r2SCAN+rVV10 gives Y2Te5 (space group Cmcm, No. 63) a total spin moment of 0.00 μB per formula unit.
r2SCAN meta-GGA predicts that Bi3InTa4O16 (space group P2, No. 3) has a total spin moment of 0.00 μB per formula unit.
r2SCAN+U predicts that LiMoO2 (space group Fd-3m, No. 227) has a total spin moment of 0.00 μB per formula unit.
r2SCAN meta-GGA predicts that ZrTc (space group Pm-3m, No. 221) has a total spin moment of 0.00 μB per formula unit.
r2SCAN+SOC gives BaIrPdO6 (space group P312, No. 149) (remark: other calculations of this phase find no net moment) a total spin moment of 2.68 μB per formula unit.
r2SCAN meta-GGA predicts that CaZn2P2 (space group P-3m1, No. 164) has a total spin moment of 0.00 μB per formula unit.
GGA-PBEsol gives CeY3Ag8In4 (space group Pm-3m, No. 221) (remark: another spin order may be lower) a total spin moment of 0.65 μB per formula unit.
r2SCAN meta-GGA predicts that Ni9AlGe2 (space group P4/mmm, No. 123) has a total spin moment of 1.46 μB per formula unit.
r2SCAN meta-GGA predicts that Pd2MnGa (space group I4/mmm, No. 139) has a total spin moment of 4.37 μB per formula unit.
r2SCAN+rVV10 gives SrCaGa6 (space group Imm2, No. 44) a total spin moment of 0.00 μB per formula unit.
r2SCAN meta-GGA predicts that Ni9SiB2 (space group Pnma, No. 62) has a total spin moment of 0.00 μB per formula unit.
r2SCAN meta-GGA predicts that RuCoPtAl (space group F-43m) (remark: another spin order may be lower) has a total spin moment of 2.83 μB per formula unit.